hexagonal Hf₂Ho₃B₁₀ in P6/mmm, #191 was studied in PBE (remark: 4f moments left out), where its total spin moment per formula unit equals 0.00 μB. Within r²SCAN, trigonal Cu₂YGdO₄ in P3̄m1, #164 is found to have a net magnetic moment of 0.00 μB/formula unit. Within LDA, orthorhombic Re₂B in Fddd, #70 is found to have a net moment per formula unit of 0.00 μB. antifluorite distrontium silicide was studied in r²SCAN, where its total magnetic moment equals 0.00 μB/formula unit. monoclinic SnCaK₂O₄ in P2/m, #10 was studied in r²SCAN, where its total spin moment equals 0.00 μB/formula unit. Hg2AuPO4 in Pbam was studied in r²SCAN, where its total magnetic moment equals 0.00 μB/formula unit. rhombohedral BiRb₂SbTe₄ in R3̄m, #166 was studied in r2SCAN+rVV10, where its net magnetisation equals 0.00 μB per formula unit. triclinic MnNH₃S in P1̄, #2 was studied in r2SCAN+rVV10, where its total spin moment per formula unit equals 0.00 μB.